Simulation summary

Within DFT-r2SCAN, hexagonal ScAuSi (scandium gold silicide) (space group P-6m2) is found to have an E_f of -0.81 eV per atom.

Within DFT-r2SCAN, rhombohedral Mg4Rh2PdAu intermetallic (space group R-3m) is found to have an E_f of -0.61 eV per atom.

orthorhombic MgZnGa intermetallic (space group Amm2) was studied in DFT-r2SCAN, where its E_f equals -0.11 eV per atom.

Within DFT-r2SCAN, tetragonal Nb4CoGe (niobium cobalt germanide) (space group P4/mcc) is found to have an E_f of -0.27 eV per atom.

Bi3InSe6 (space group R3m) was studied in r2SCAN+rVV10, where its E_f equals -0.49 eV per atom.

cubic TaIrCu4 intermetallic (space group F-43m) was studied in DFT-HSE06, where its E_f equals -0.14 eV per atom.

monoclinic SrLa5P6 (strontium lanthanum phosphide) (space group C2/m) was studied in r2SCAN+rVV10, where its E_f equals -1.67 eV per atom.

tetragonal Pd7PbAs2 (palladium lead arsenide) (space group I4/mmm) was studied in PET-OMat-S (machine-learned potential), where its E_f equals -0.34 eV per atom.

HfTi2N2 (space group Immm) was studied in DFT-r2SCAN, where its E_f equals -1.68 eV per atom.

Within DFT-r2SCAN, monoclinic Rb5Np2O8(O2)2 (space group C2/m) is found to have an E_f of -2.01 eV per atom.

Pt2Cu3Au3 (space group P2/m) (P2/m order with 53% unlike pairs) was studied in SevenNet-0 (machine-learned potential), where its E_f equals -0.05 eV per atom.

LuC3O6H3 (space group R3m) was studied in DFT-HSE06 (remark: doubtful: it includes the strain energy of another functional's geometry), where its E_f equals -1.47 eV per atom.

monoclinic Mn2GaN (manganese gallium nitride) (space group C2/m) was studied in DFT-r2SCAN, where its E_f equals -0.41 eV per atom.

Li5CuO2S (space group P4/mmm) was studied in DFT-r2SCAN, where its E_f equals -1.57 eV per atom.

Within DFT-HSE06, trigonal LaAlSn2 intermetallic (space group P-3m1) is found to have an E_f of -0.45 eV per atom.

Within DFT-r2SCAN, Sc4PdAl3 (space group P4/mmm) is found to have an E_f of -0.59 eV per atom.

InGa3Te2Se2 (space group R3m) was studied in DFT (LDA), where its E_f equals -0.39 eV per atom.

Within DFT-PBEsol, Ag2CdSnS2Se2 (space group Fmm2) is found to have an E_f of -0.31 eV per atom.

Within DFT-r2SCAN, hexagonal Ba2(HF)3(AsF6)(BF4)2F (space group P6_3/mmc) is found to have an E_f of -2.92 eV per atom.

hexagonal Sc2N (scandium nitride) (space group P6_3mc) was studied in DFT-r2SCAN, where its E_f equals -1.42 eV per atom.

monoclinic SrMn(SeO3)2 (space group P2_1/c) was studied in r2SCAN+U, where its E_f equals -1.80 eV per atom.

cubic TiRuIrAl intermetallic (space group F-43m) was studied in DFT-r2SCAN, where its E_f equals -1.09 eV per atom.

Within PBE0, Nb3Se5Cl7 (space group P21/m) (remark: it relaxed far from the starting structure) is found to have an E_f of -1.15 eV per atom.

Within WC, Pb2Cd4SSe5 (space group P3m1) (remark: doubtful: it includes the strain energy of another functional's geometry) is found to have an E_f of -0.46 eV per atom.

Within DFT-PBEsol, hexagonal Sc3Si5 (scandium silicide) (space group P-62m) is found to have an E_f of -0.72 eV per atom. Experiment gives Sc3Si5 (AlB2 type, P6/mmm) a formation enthalpy of -569 kJ/mol (298 K).

monoclinic YFeScCrN4 (space group C2/m) was studied in DFT-r2SCAN, where its E_f equals -1.24 eV per atom.

Within DFT-r2SCAN, trigonal Ti2W3CN4 (space group P3m1) is found to have an E_f of -0.89 eV per atom.

rhombohedral LiAlSe2 (lithium aluminum selenide) (space group R-3m) was studied in PET-OMat-S (machine-learned potential), where its E_f equals -1.01 eV per atom.

Within SCAN+rVV10, Al2B (space group P63/mmc) is found to have an E_f of 0.18 eV per atom.

Within DFT-r2SCAN, Sc3Mg2Al (space group P-3m1) is found to have an E_f of -0.20 eV per atom.

Within DFT-r2SCAN, SrLa5Zn6 (space group Cmmm) is found to have an E_f of -0.30 eV per atom.

Within r2SCAN+rVV10, orthorhombic ordered In0.5Ga0.5Te (space group Pnma) is found to have an E_f of -0.41 eV per atom.